PBEsol+DMFT run on cubic Ru7Co (space group Fm-3m) finished: largest lasting moment of a d shell in the paramagnet = 0.245 μB, largest instantaneous moment of a d shell = 1.586 μB, mass enhancement of the quasiparticles = 1.264